Simulation summary

r²SCAN predicts that YTa2Al4 (space group I4/mmm, No. 139) has a reflectivity for light of wavelength 450 nm of 56 %, a reflectivity for light of wavelength 550 nm of 51 %, a reflectivity for light of wavelength 633 nm of 50 % and a reflectivity for light of wavelength 650 nm of 49 %.
r²SCAN predicts that LaZn (space group Pnma) has a reflectivity for light of wavelength 450 nm of 63 %, a reflectivity for light of wavelength 550 nm of 66 %, a reflectivity for light of wavelength 633 nm of 65 % and a reflectivity for light of wavelength 650 nm of 65 %.
r²SCAN gives Hf4SiC2As (space group P-6m2, No. 187) a reflectivity for light of wavelength 450 nm of 48 %, a reflectivity for light of wavelength 550 nm of 48 %, a reflectivity for light of wavelength 633 nm of 53 % and a reflectivity for light of wavelength 650 nm of 54 %.
r²SCAN gives TiTaNiPt (space group P4mm, No. 99) a reflectivity for light of wavelength 450 nm of 55 %, a reflectivity for light of wavelength 550 nm of 55 %, a reflectivity for light of wavelength 633 nm of 58 % and a reflectivity for light of wavelength 650 nm of 58 %.
r²SCAN predicts that Ca3Au8Sn (space group R3m, No. 160) has a reflectivity for light of wavelength 450 nm of 54 %, a reflectivity for light of wavelength 550 nm of 55 %, a reflectivity for light of wavelength 633 nm of 65 % and a reflectivity for light of wavelength 650 nm of 66 %.
r²SCAN predicts that Hf2AlSi (space group P21/m, No. 11) has a reflectivity for light of wavelength 450 nm of 46 %, a reflectivity for light of wavelength 550 nm of 48 %, a reflectivity for light of wavelength 633 nm of 49 % and a reflectivity for light of wavelength 650 nm of 49 %.
r²SCAN predicts that La2CuAu3 (space group Pmm2, No. 25) has a reflectivity for light of wavelength 450 nm of 42 %, a reflectivity for light of wavelength 550 nm of 47 %, a reflectivity for light of wavelength 633 nm of 67 % and a reflectivity for light of wavelength 650 nm of 70 %.
r²SCAN predicts that Pd5Cu2Au (space group Immm) has a reflectivity for light of wavelength 450 nm of 59 %, a reflectivity for light of wavelength 550 nm of 64 %, a reflectivity for light of wavelength 633 nm of 64 % and a reflectivity for light of wavelength 650 nm of 65 %.
r²SCAN predicts that CaAg2Si2 (space group P4/nmm, No. 129) has a reflectivity for light of wavelength 450 nm of 38 %, a reflectivity for light of wavelength 550 nm of 52 %, a reflectivity for light of wavelength 633 nm of 67 % and a reflectivity for light of wavelength 650 nm of 68 %.
r²SCAN gives CaRhGa2 (space group Cmcm) a reflectivity for light of wavelength 450 nm of 46 %, a reflectivity for light of wavelength 550 nm of 53 %, a reflectivity for light of wavelength 633 nm of 64 % and a reflectivity for light of wavelength 650 nm of 66 %.
r²SCAN gives ScAlSi (space group Pnma, No. 62) a reflectivity for light of wavelength 450 nm of 51 %, a reflectivity for light of wavelength 550 nm of 51 %, a reflectivity for light of wavelength 633 nm of 53 % and a reflectivity for light of wavelength 650 nm of 53 %.
r²SCAN gives ScMg2Au2 (space group Pmmn, No. 59) a reflectivity for light of wavelength 450 nm of 53 %, a reflectivity for light of wavelength 550 nm of 60 %, a reflectivity for light of wavelength 633 nm of 61 % and a reflectivity for light of wavelength 650 nm of 61 %.
r²SCAN gives Sc2RuBi (space group P4/mmm, No. 123) a reflectivity for light of wavelength 450 nm of 50 %, a reflectivity for light of wavelength 550 nm of 51 %, a reflectivity for light of wavelength 633 nm of 54 % and a reflectivity for light of wavelength 650 nm of 55 %.
r2SCAN+rVV10 gives La4Ir2Se (space group R-3m, No. 166) a reflectivity for light of wavelength 450 nm of 36 %, a reflectivity for light of wavelength 550 nm of 27 %, a reflectivity for light of wavelength 633 nm of 33 % and a reflectivity for light of wavelength 650 nm of 41 %.
r²SCAN gives Au3InBi (space group P21/m, No. 11) a reflectivity for light of wavelength 450 nm of 68 %, a reflectivity for light of wavelength 550 nm of 70 %, a reflectivity for light of wavelength 633 nm of 71 % and a reflectivity for light of wavelength 650 nm of 71 %.
r²SCAN gives CuAu6Ge (space group I4/mmm) a reflectivity for light of wavelength 450 nm of 55 %, a reflectivity for light of wavelength 550 nm of 64 %, a reflectivity for light of wavelength 633 nm of 70 % and a reflectivity for light of wavelength 650 nm of 72 %.